orthorhombic Ca3Cu4Ge4 (calcium copper germanide) (space group No. 71) | r2SCAN | interband ε2 at 0.5 eV 53 | interband ε2 at 0.75 eV 33 | interband ε2 at 1 eV 26 | interband ε2 at 1.25 eV 18 | interband ε2 at 1.5 eV 12 | interband ε2 at 2 eV 8.8